| crystal | symmetry | functional | remark | total magnetic moment per formula unit [μB] |
|---|---|---|---|---|
| Y₃MnAl₃SiGe | P6̄ | LDA | another spin order may be lower | 1.52 |
| La₂ScRh₄Al | I4/mmm | r2SCAN | - | 0.00 |
| K₂PbSnO₃ | R3m | r2SCAN | - | 0.00 |
| VPS | Immm | PBE | - | 0.57 |
| InAlSe2 | R3m | r2SCAN+rVV10 | - | 0.00 |
| BaZnSn₂S₆ | P1 | r2SCAN+rVV10 | - | 0.00 |
| Ba3ZnTiN4 | P4/nmm | r2SCAN | - | 0.00 |
| Li2BaGe2 | I4/mmm | r2SCAN | - | 0.00 |